Computed values

Crystal & Space group & Method & Width of hyperbolic range [eV] & Mean interband ε2 from 800 to 2500 nm \\
\hline
Ti$_{4}$NbN$_{4}$ & I4/m & DFT-r2SCAN & 0.00 & 42 \\
Cu$_{5}$GaAl$_{2}$ & I4/mmm & DFT-r2SCAN & 0.00 & 26 \\
Sr3PdGa3Ge2 & P-62m & DFT-r2SCAN & 0.00 & 24 \\
Ag3AuIn2 & Cmmm & DFT-r2SCAN & 0.00 & 30 \\
ScAgIn & P$\bar{6}$m2 & DFT-r2SCAN & 0.00 & 18 \\
HfZr$_{4}$Rh & C2/m & DFT-r2SCAN & 0.00 & 51 \\
La$_{2}$Pd$_{4}$InSi$_{3}$ & P$\bar{4}$m2 & DFT-r2SCAN & 0.00 & 30 \\
SrPd$_{4}$In$_{6}$ & P$\bar{6}$m2 & DFT-r2SCAN & 0.00 & 51 \\
Hf$_{2}$Zr$_{2}$Ti$_{3}$ & C2/m & DFT-r2SCAN & 0.00 & 48 \\
Zr$_{2}$MnIr & P4/mmm & DFT-r2SCAN & 0.00 & 40 \\
Sr$_{2}$RhZn$_{3}$Ge$_{4}$ & P$\bar{4}$m2 & DFT-r2SCAN & 0.00 & 33 \\
Sr$_{2}$AgZn$_{4}$In$_{3}$ & P$\bar{4}$m2 & DFT-r2SCAN & 0.00 & 32 \\